{"formula": "TiRuC", "sg": "P-62m", "xc": "r2SCAN", "unscreened plasma energy of free electrons [eV]": 3.75, "least unscreened plasma energy over polarisations [eV]": 2.28, "lowest plasmon [eV]": 11.59, "sunlight absorbed by an opaque piece [%]": 46, "daylight through a 10 nm film [%]": 14, "width of hyperbolic range [eV]": 0.27}
{"formula": "Sr2MnSnCl8", "sg": "P2/m", "xc": "r²SCAN+U+rVV10", "field gradient Vzz (Sr) [×10²¹ V/m²]": 1.50, "field gradient's asymmetry (Sr)": 0.23, "quadrupole coupling size (Sr) [MHz]": 11.1, "highest NQR line (Sr) [MHz]": 1.84, "field gradient Vzz (Mn) [×10²¹ V/m²]": 1.06, "field gradient's asymmetry (Mn)": 0.38}
{"formula": "Ag₂AsMnS₄", "sg": "I-4", "xc": "r2SCAN", "mean Bader charge (Ag) [e]": 0.45, "mean Bader charge (Mn) [e]": 1.20, "mean Bader charge (As) [e]": 0.95, "mean Bader charge (S) [e]": -0.77}
{"formula": "Ga₆RuSr₂", "sg": "P-3m1", "xc": "r2SCAN", "absorption of a small sphere in water (400 to 700 nm) [μm²/μm³]": 17, "absorption of a small sphere in water (700 to 1350 nm) [μm²/μm³]": 3.5}